{"formula": "Co2Pd", "sg": "No. 164", "xc": "r²SCAN", "(ρλ)_max (worst transport axis) [×10⁻¹⁶ Ω m²]": 12.1, "current spin polarization [%]": 39}
{"formula": "Zr5Mn4Rh", "sg": "No. 123", "xc": "r²SCAN", "(ρλ)_max (worst transport axis) [×10⁻¹⁶ Ω m²]": 173}